compound  symmetry  system  method  result
rhombohedral Ge3Te4  #166  -  rVV10  ΔEf -0.05 eV atom⁻¹
BeTe1−xSx (x = 0.077)  #216  random solid solution  DFT-r2SCAN  alloy formation energy relative to the end members 22.4 meV per atom; Ω (regular solution model) 0.631 eV per shared site; ρ_calc 4.90 g/cm^3; deviation from Vegard's law, (V − V_Vegard)/V_Vegard 0.0 %
PdAuZnGa  F-43m  -  DFT-r2SCAN  Ga 4s electron count per atom (filled states) 1.3; barycentre of the filled part of the Ga 4s band referenced to the Fermi energy -7.41 eV; Ga 4p electron count per atom (filled states) 2.7; barycentre of the filled part of the Ga 4p band referenced to the Fermi energy -4.14 eV
orthorhombic Cu5RuZr6  #65  -  DFT-r2SCAN  ΔEf -0.20 eV atom⁻¹
tetragonal Al5CuPd4  #123  -  DFT-r2SCAN  G-modulus 60.9 GPa; Young's modulus of elasticity 163 GPa; lateral contraction ratio ν 0.33; ρ_calc 7.42 g/cm^3; inverse volume compressibility 164 GPa; universal anisotropy index (5G_V/GR + KV/KR − 6) 1.6
alpha-Al2O3  #167  silicon-hydrogen pair (Si_Al–H_i)  DFT-r2SCAN  (+2/0) level relative to the valence band maximum 4.16 eV; (0/−1) level relative to the valence band maximum 5.62 eV
Pd2PtSb  F-43m  121Sb Mössbauer spectrum  DFT-r2SCAN  isomer shift (IS) at the Sb site relative to InSb 1.61 mm/s; eQV_zz(Sb) 0.00 mm/s
orthorhombic ZnCaP14  #62  -  DFT-r2SCAN  Eg (r2SCAN, no SOC) 1.45 eV